DFT results

crystal  symmetry  case  functional  remark  conduction-band effective mass [m0]
HfSSe  C2/m  nanosheet, N = 3 layers  mTASK  -  0.41
silver hexafluorotitanate (Ag2TiF6)  P-31m  -  r²SCAN  -  9.50
Al5InP2As4  P3m1  -  WC  -  0.32
Ca2AlGeAs  P21/m  -  r²SCAN  -  0.31
K2SeBr2F4  I4/mmm  -  r²SCAN  -  0.47
Zn3(VO)2(PO4)4  Fmm2  -  r²SCAN  -  3.30
TbPaMoO6  P42nm  -  r²SCAN  -  11.00
Hg4TeSO8  P2  -  mBJ  -  0.42
CsKCa2Sb2  P4mm  -  LDA  -  0.22
Ba2BiFeS5  Pnma  -  r2SCAN+rVV10  -  3.80
InGaSTe  Ima2  -  r²SCAN  -  0.28
LaSiTe3  P21/c  -  r2SCAN+rVV10  -  1.10
aluminium telluride (Al2Te3)  Cc  -  r2SCAN+rVV10  -  0.54
LiMoS2  P-1  -  r²SCAN  -  1.20
MgTaOsAl  F-43m  -  r²SCAN  -  0.40
CaSn4Se6  P1  -  r2SCAN+rVV10  -  0.67
AgMg2InO4  I-42m  -  PBEsol  -  0.20
Hg2MgSSe2  P3m1  -  HISS  -  0.10
C12H10Cl2N2O2  P-1  -  r2SCAN+rVV10  -  9.30
Au3PSe4  Pmn21  -  HLE17  doubtful: the gap is so narrow that the bands may be inverted  0.24
RbCu2(CN)3·H2O  P21/c  -  r2SCAN+rVV10  -  1.50
CuInBr4  I-4  -  PBEsol  -  0.34
Rb3K2TlF6  C2/m  -  r²SCAN  -  1.00
sodium hydroselenide (NaHSe)  Amm2  -  r2SCAN+rVV10  -  0.28